Compound  Functional  Ti spin moment [μB]  Fe spin moment [μB]
CsCl-type FeTi  revPBE  0.00  0.00